First-principles data

[DFT-r2SCAN] Gd6Mg23C [Fm-3m] (remark: metallic, and in good metals electrons carry most of the heat): K/G = 1.58, longitudinal sound velocity = 4.73 km s⁻¹, shear-wave speed cs = 2.77 km s⁻¹, mean sound speed = 3.07 km s⁻¹, Debye characteristic temperature = 317 K, lower limit of lattice thermal conductivity = 0.68 W m-1 K-1